Calculated properties

crystal & symmetry & system & method & remark & result & measured \\
\hline
RuZr4Sc & C2/m & - & DFT-r2SCAN & - & CIE L* 79; redness (a*) 3; CIE b* -2; colour coordinate C* (CIELAB) 3 & - \\
Bi2ZnF12 & - & 2D form & DFT-r2SCAN & - & ionization potential 10.99 eV & - \\
NbTaGe & Fmmm & +1% uniaxial strain along [001] & SevenNet-0 (machine-learned potential) & - & strain energy per atom 0.484 meV/atom; uniaxial stress σ (positive in tension) 0.879 GPa & - \\
Cd (0001)/trigonal GeO2 (10-11) interface & - & - & r2SCAN+rVV10 with HSE06 band edges & this method failed a lab check: a barrier's change between two metals on one substrate & Schottky barrier to the conduction band 1.26 eV; Schottky barrier to the valence band 4.17 eV & - \\
MnNa2O3 & C2/m & - & r2SCAN+U & - & bulk elastic modulus 114 GPa & - \\
InCsGeCl6 & P312 & - & DFT-HSE06 & - & computed energy gap 3.94 eV & - \\
zinc-blende InSb & F-43m & - & DFT (LDA) & - & zone-center transverse-optic mode frequency ωTO 178 cm-1 & zone-centre TO phonon = 180 cm⁻¹ (300 K) \\
Ti2PuNa3Te6 & C2/m & - & DFT-HSE06 & - & computed Eg^dir 1.47 eV & - \\
bixbyite In2O3 & Ia-3 & Se on O's site, in the growth that favours it most & r2SCAN with HSE06 band edges & further charges may be stable & formation energy at the VBM for charge state +4 -2.79 eV; formation energy at the VBM for charge state 0 2.60 eV & - \\
calcium tellurate & Pbcn & N-on-O substitution (next to 2 Te), 1 in 32 & DFT-PBEsol & - & total magnetic moment per cell 1 μB; largest on-site spin moment 0.649 μB & - \\
orthorhombic-I HfO2 & Pbca & temperature: 300 & DFT-r2SCAN & - & largest principal value of the r2SCAN BTE lattice thermal conductivity tensor at 300 K 15.59 W/m·K; average lattice thermal conductivity κL at 300 K without isotope scattering (Boltzmann transport equation, r2SCAN) 14.72 W/m·K; r2SCAN BTE 4ph share of heat-carrying phonon scattering at T = 300 K 2.6 %; Λ at κ_cum/κL = 0.5 (r2SCAN phonon BTE, 300 K) 69.1 nm; a-axis lattice thermal conductivity at 300 K (r2SCAN, phonon BTE) 15.59 W/m·K; lattice thermal cond. κ_latt ∥ b (T = 300 K, r2SCAN, Boltzmann eq.) 13.28 W/m·K & HfO2 (phase not stated): thermal conductivity = 1.14 W/(m K) (298 to 698 K) \\
uranium tetraboride & P4/mbm & - & DFT-r2SCAN & - & Fermi-level density of states g(EF) in the presence of SOC 0.22 per eV per atom & - \\